W2N (P63/mmc, no. 194), at 600 K by DFT (r2SCAN) -> median speed of heat-carrying phonons along the lowest-κ direction 1.9 km/s, median relaxation time of heat-carrying phonons along the lowest-κ direction 26 ps
Ti5CoZn4 (P4/mmm, no. 123) by DFT (r2SCAN) -> magnetic moment on the cobalt atom 1.45 μ_B
AgAsS2 (R-3, no. 148) by hybrid DFT (HSE06) -> high-frequency dielectric constant ε∞ 7.02, optical refractive index 2.65, linear birefringence 0.434, reflectivity below the band gap 0.204, electronic contribution to the polarizability 14.1 Å³ per formula unit [experiment: refractive index = 2.6 (trechmannite, at 671 nm, lithium light), size of the birefringence = 0.05 (trechmannite, at 589 nm)]
ScCoIn (Pnma) by DFT (r2SCAN) (remark: metallic, and in good metals electrons carry most of the heat) -> B/G 1.93, longitudinal sound velocity 4.74 km/s, transverse sound velocity 2.62 km/s, mean sound speed 2.92 km/s, Debye characteristic temperature 330 K, κL,min 0.80 W m⁻¹ K⁻¹